Calculations on AuSn2 in Pnnm (+4.5% equibiaxial strain in (010)) with PET-OMat-S (machine-learned potential) (remark: doubtful: it relaxed to a cell whose proportions differ from the given one's by over 8%) yield an E(ε) − E(0) of 9.837 meV/atom and a mean biaxial stress (tension positive) of 0.828 GPa.
Calculations on Cs2AgBiBr6 in Fm-3m (+0.5% equibiaxial strain in (001)) with PET-OMat-S (machine-learned potential) yield an E(ε) − E(0) of 0.124 meV/atom and a mean biaxial stress (tension positive) of 0.119 GPa.
Calculations on Al4N3P in Pm (+3% biaxial strain in the (001) plane) with DFT-PBEsol yield an E(ε) − E(0) of 19.30 meV/atom and a mean biaxial stress (tension positive) of 8.027 GPa.
With PET-OMat-S (machine-learned potential), we obtain for BaCuZn2 in Cmcm (+3% equibiaxial strain in (100), other strain components zero) an E(ε) − E(0) of 10.46 meV/atom and a mean biaxial stress (tension positive) of 2.256 GPa.
With rigid-ion Morse (force field), we obtain for Mg2ZrTiO6 in R3 (+1.2% equibiaxial strain in (11-20)) an E(ε) − E(0) of 3.322 meV/atom and a mean biaxial stress (tension positive) of 3.949 GPa.
Calculations on Hf2SnS2Se4 in P3m1 (+3% equibiaxial strain in (0001), other strain components zero) with optB88-vdW yield an E(ε) − E(0) of 19.74 meV/atom and a mean biaxial stress (tension positive) of 3.978 GPa.
Calculations on AlGaN2 in P3m1 (-1.2% uniaxial strain along [0001]) with MACE-MPA-0+D3(BJ) (machine-learned potential) yield an E(ε) − E(0) of 1.640 meV/atom and an axial stress under uniaxial loading (tensile positive) of -3.908 GPa.
With SCAN+rVV10, we obtain for AlB2N3 in Cm (-3% uniaxial strain along [100]) an E(ε) − E(0) of 6.919 meV/atom and an axial stress under uniaxial loading (tensile positive) of -8.320 GPa.
With SevenNet-l3i5+D3(BJ) (machine-learned potential), we obtain for CaIn2O4 in Cmcm (+1% equibiaxial strain in (100)) an E(ε) − E(0) of 2.257 meV/atom and a mean biaxial stress (tension positive) of 2.785 GPa.
With MACE-MPA-0 (machine-learned potential), we obtain for Al2InAs3 in Cmc2_1 (uniaxial strain ε = +1.5% along [001]) an E(ε) − E(0) of 2.009 meV/atom and an axial stress under uniaxial loading (tensile positive) of 1.693 GPa.
With PET-OMat-S (machine-learned potential), we obtain for AgCuAu2Sn2 in Immm (+2% axial strain along [100] at fixed cross-section) an E(ε) − E(0) of 2.341 meV/atom and an axial stress under uniaxial loading (tensile positive) of 1.894 GPa.
Calculations on AlB3P2As2 in P3m1 (-1% equibiaxial strain in (0001)) with PET-OMat-S (machine-learned potential) yield an E(ε) − E(0) of 2.170 meV/atom and a mean biaxial stress (tension positive) of -2.451 GPa.